First-principles data

According to r²SCAN+rVV10, rhombohedral MoTe (#148) has a unit cell volume (hexagonal axes, 36 atoms) of 956.5 Å³. According to r²SCAN+U, cuprite (cuprous oxide) has a conventional cell volume (6 atoms) of 77.64 Å³. At the DFT-r2SCAN level, orthorhombic IrRh2 (#63) shows a volume of the conventional unit cell (24 atoms) of 333.1 Å³ and a volume per atom of 13.88 Å³. According to DFT-HSE06, orthorhombic AuLaSe2 (#58) has a conventional cell volume of 230.4 Å³ and a number of atoms in the cell of 8.